First-principles data

Ga4Bi3As in P-43m by r2SCAN → work of adhesion to the (001) face of MgO calculated with the r²SCAN meta-GGA 0.11 J/m², wetting ratio on MgO(001) (r2SCAN) 0.13